Computed values

Ag2CdSiSSe3 (Cm, #8) by DFT (r2SCAN) -> calculated minimum vertical band gap 1.020 eV
K2GeBr4 (C2/m, #12), biaxial ε_∥ = -0.5%, (001) plane by hybrid DFT (HSE06) -> calculated minimum vertical band gap 3.403 eV
NaO2Cl (C2/c, #15), +1% [001] uniaxial strain by DFT (r2SCAN) -> calculated minimum vertical band gap 2.954 eV
SnSc2Se2Te2 (Imm2) by hybrid DFT (HSE06) -> calculated minimum vertical band gap 1.250 eV
xenotime-type LuPO4, +1.5% [001] uniaxial strain by sX-LDA -> calculated minimum vertical band gap 7.650 eV [lab value: unstrained LuPO4 (I41/amd): band gap 8.27 eV (approximate value)]
lanthanum yttrium aluminum oxide La2YAlO6 (R-3, #148) by LC-ωPBE -> calculated minimum vertical band gap 11.82 eV
CdHg3Mg4S2Se6 (Cm), +2% uniaxial strain along [010], other dimensions held by GW (G0W0 from r2SCAN) -> calculated minimum vertical band gap 1.023 eV
AgCuSO4 (I-4) by HSEsol -> calculated minimum vertical band gap 2.568 eV, median optical transition energy 11.54 eV